Within r²SCAN, Sr4ON2 (Fd-3m) is found to have a volume of 22.4 Å³ per atom.
Within BEEF-vdW, LaAlF6 (Fm-3m) is found to have a volume of 18.4 Å³ per atom.
NaZnSbSe3 (P21/m) was studied in r2SCAN+rVV10, where its volume equals 26.5 Å³ per atom.
Within PET-OMat-S (machine-learned potential), RuPt2NiAl4 (Cmmm, orthorhombic) (under biaxial strain of -2% in the (010) plane) is found to have a volume of 13.5 Å³ per atom.
La2CoIn8 (P4/mmm, tetragonal) was studied in GAM, where its volume equals 25.8 Å³ per atom.
Within r2SCAN+rVV10, Ta3Te5 (P21/m) is found to have a volume of 26.2 Å³ per atom.
Within WC, SrCa2F6 (P-31m) (-0.8% biaxial strain in the (0001) plane) is found to have a volume of 16.7 Å³ per atom.
Ag3Sn5 (Cm, monoclinic) was studied in HSE06, where its volume equals 24.1 Å³ per atom.
Within r²SCAN, B2Al5P7 (R3m, rhombohedral) is found to have a volume of 18.0 Å³ per atom.
SnGe3O8 (C2/m, monoclinic) was studied in rigid-ion Morse (force field), where its volume equals 10.0 Å³ per atom.
Sr4ZnRe2O12 (R-3m, rhombohedral) was studied in r²SCAN, where its volume equals 12.5 Å³ per atom.
Within r²SCAN, Y2TiRh4As3 (P-4m2, tetragonal) is found to have a volume of 17.5 Å³ per atom.